DFT results

r2SCAN run on hexagonal Mg12Sn7Sr2 (P-6, hexagonal) finished: mean Bader charge (Sr) = 1.40 e, mean Bader charge (Mg) = 1.49 e, mean Bader charge (Sn) = -2.95 e
r2SCAN run on hexagonal BaFe2In9 (P6/mmm, hexagonal) (remark: metallic, and in good metals electrons carry most of the heat) finished: bulk over shear modulus = 1.80, longitudinal sound speed = 3.40 km/s, transverse sound speed = 1.92 km/s, mean sound speed = 2.14 km/s, Debye temperature = 219 K, minimum lattice thermal conductivity = 0.48 W/(m K)
r2SCAN+rVV10 run on rhombohedral AsSb3Te4Y8 (R-3m, rhombohedral) finished: permittivity at 633 nm (ε1) = 6.3, permittivity at 633 nm (ε2) = 4.1
r2SCAN run on Pd8Cu2Se (Immm) finished: formation energy = -0.07 eV per atom
r2SCAN run on Ca8Ir2Pt (Cm) finished: states at the Fermi level per eV per atom of its element (Ca 3d) = 0.43, states at the Fermi level per eV per atom of its element (Ir 5d) = 0.24, states at the Fermi level per eV per atom of its element (Pt 5d) = 0.12
r2SCAN+rVV10 run on monoclinic F2FrITl2 (P2_1/m, monoclinic) finished: energy above hull = 26 meV/atom, density = 7.11 g/cm³, formation energy with spin-orbit coupling = -1.759 eV/atom
r2SCAN+rVV10 run on cubic Br12Cs3Sn4 (Im-3m, cubic) finished: permittivity at 633 nm (ε1) = 5.6, permittivity at 633 nm (ε2) = 0.24
r2SCAN run on triclinic Ba6Nb2O11 (P1, triclinic) finished: distance to the next valence band = 0.00 eV